Simulation summary

We ran r²SCAN on monoclinic Er1 S2 (P21/c, no. 14) and found that its me*[001] is 0.31 mₑ, its me* along b is 0.32 mₑ and its a-axis electron effective mass is 0.55 mₑ.
When monoclinic Cd1 Te3 Zn2 (Cc, no. 9) ((001) plane strained biaxially by +0.75%) is calculated with DFT-LDA, the average volume per atom is 29.7 Å³ per atom.
We ran r2SCAN+rVV10 on Ba2GeSb4S10 (P42/mbc) and found that its enthalpy of formation is -0.92 eV/atom.
We ran r²SCAN on orthorhombic Bi1 Ni5 Sc12 (Immm, no. 71) and found that its unscreened plasma frequency is 1.64 eV, its rms Fermi velocity ⟨v_F²⟩^(1/2) is 1.62 ×10⁵ m/s, its resistivity–mean free path product (ρλ) is 33.9 ×10⁻¹⁶ Ω m², its lowest Drude plasma frequency is 1.41 eV, its highest plasma frequency ωp in any direction is 1.86 eV and its ρλ product along the best axis is 30.5 ×10⁻¹⁶ Ω m².
When NiGe2O5 (P63/mmc) is calculated with r2SCAN+U, the enthalpy of formation is -1.47 eV/atom.
When tetragonal Ba1 Mn1 O2 (I-42d, no. 122) is calculated with HSE, the calculated min. direct gap is 3.52 eV and the calculated energy gap including spin-orbit interaction is 2.94 eV.
We ran r2SCAN shifted to the HSE06 gap on RbCoRhSe3 (P21/m) and found that its refractive index at 589 nm in a direction 28° from the a axis is 2.76, its index of refraction at 589 nm for light polarized 55° from the c-axis is 3.77 and its refractive index n at 14° from [010] (λ = 589 nm) is 3.87.
When MgBe2N2 (P-3m1) (at 300 K) is calculated with r²SCAN, the 100 × F_cubic/F_harmonic at classical thermal displacements is 11, the percentage contribution of four-phonon processes to the scattering of heat-carrying phonons is 4 and the coherence contribution to lattice thermal conductivity in percent is 1.
We ran r²SCAN on tetragonal Ba5 Gd8 O21 Zn4 (I4/m, no. 87) and found that its pressure coefficient of the highest-frequency mode is 6.2 cm-1/GPa, its −d ln ω_max/d ln V is 1.34, its smallest Gruneisen parameter of phonon modes at 50 cm-1 and above is 0.83 and its K is 127 GPa.
We ran r²SCAN on a-BeO on GaAs (remark: a learned potential made the glass; this method failed its lab check) and found that its insulator density is 2.383 g cm⁻³ and its ε∞ of the gate dielectric is 2.650.
We ran r²SCAN on monoclinic K1 Na3 O5 W1 (C2/m, no. 12) and found that its ratio of bulk modulus to shear modulus is 2.11, its longitudinal speed of sound is 4.60 km/s, its shear wave velocity is 2.48 km/s, its mean acoustic wave velocity is 2.77 km/s, its T_Debye is 337 K and its lower limit of lattice thermal conductivity is 0.89 W/(m K).
When the Ta2C(0001)/YTaO4(001) interface is calculated with r2SCAN+rVV10 (remark: this method failed a lab check: work of separation), the W_sep is 2.35 J/m^2.
When In34.4O58.6Zn7 glass is calculated with r2SCAN+rVV10 (remark: a learned potential made the glass), the electronic dielectric constant is 4.60 and the static dielectric constant (electronic + ionic) is 16.3.
When tetragonal La1 P1 Rh1 Si1 (P4/nmm, no. 129) is calculated with DFT-LDA, the average volume per atom is 19.0 Å³ per atom.
When Y2Bi2O (C2/m) is calculated with r2SCAN+rVV10, the N(EF) with SOC is 0.27 per eV per atom.
We ran r²SCAN on tetragonal Ga2 Ti3 W1 (P4/mmm, no. 123) and found that its calculated energy gap is 0.00 eV.